{"compound": "trigonal ZnMn3Te4", "space_group": "#164", "method": "r2SCAN+rVV10", "unit-cell volume [Å³]": 472.0, "number of atoms in the cell": 16, "volume per atom [Å³]": 29.50}
{"compound": "wurtzite AlSb", "method": "PBE+D3(BJ)", "unit-cell volume (4 atoms) [Å³]": 116.0}
{"compound": "orthorhombic Cs2KMoBr3F3", "space_group": "#42", "method": "r2SCAN", "unit-cell volume [Å³]": 1148, "number of formula units Z": 4, "volume per atom [Å³]": 28.69}
{"compound": "orthorhombic Sr2CoIrIn4", "space_group": "#38", "method": "HSE06", "unit-cell volume [Å³]": 380.7, "number of formula units Z": 2, "volume per atom [Å³]": 23.79}